Calculated properties

formula	space group	theory	E_hull [meV atom⁻¹]	cohesive energy of the solid [eV atom⁻¹]	density of states at the Fermi level [per eV per atom]	bare Sommerfeld coefficient [mJ/(mol K²)]	D_calc [g cm⁻³]	formation enthalpy with spin-orbit coupling [eV atom⁻¹]
HfTiPdAu	P4mm	r2SCAN	72	5.22	0.53	4.96	12.59	-0.591